First-principles data

Within r²SCAN+rVV10, strontium diazenide [I4/mmm] is found to have a cell volume (6 atoms) of 91.14 Å³ and a volume per atom of 15.19 Å³.
Ru3Ni7 [C2/m] was studied in DFT-PBEsol, where its unit cell volume equals 226.5 Å³ and its number of formula units Z equals 2.
Within DFT-PBE, Zn2SeTe [R3m] is found to have a unit cell volume (hexagonal axes) of 318.4 Å³ and a number of formula units Z of 3.
Within DFT-r2SCAN, Li2FeF6 [P42/mnm] is found to have a volume of the unit cell of 187.7 Å³, a number of formula units Z of 2 and a volume per atom of 10.43 Å³.
Within DFT-r2SCAN, ordered Ta<sub>0.8</sub>Nb<sub>0.2</sub>C [C2/m] is found to have a conventional cell volume of 223.4 Å³, a number of atoms in the cell of 20 and a volume per atom of 11.17 Å³.
Ta<sub>3</sub>FeCo<sub>7</sub>Sn [R3m] was studied in PET-OMat-S (machine-learned potential), where its unit-cell volume (hexagonal axes) equals 466.1 Å³ and its number of atoms in the cell equals 36.
stannite-type Cu<sub>2</sub>HgSnS<sub>4</sub> was studied in DFT-PBEsol, where its unit cell volume (Z = 2) equals 333.2 Å³ and its volume per atom equals 20.82 Å³.
Within DFT-r2SCAN, B2 NiGa [Pm-3m] is found to have a unit cell volume (2 atoms) of 23.84 Å³.
potassium superoxide [C2/c] was studied in DFT-r2SCAN, where its unit cell volume equals 229.9 Å³ and its number of atoms in the cell equals 12.
Zr<sub>3</sub>Ga<sub>2</sub> [P4/mbm] was studied in DFT-PBE, where its conventional cell volume equals 200.9 Å³, its number of formula units Z equals 2 and its volume per atom equals 20.09 Å³.
Within DFT-r2SCAN, SrCaZn [P4/nmm] is found to have a unit-cell volume of 208.8 Å³ and a number of atoms in the cell of 6.
PrYCu<sub>2</sub>O<sub>2</sub>S<sub>2</sub> [P4mm] was studied in DFT-r2SCAN, where its unit cell volume equals 127.1 Å³ and its number of formula units Z equals 1.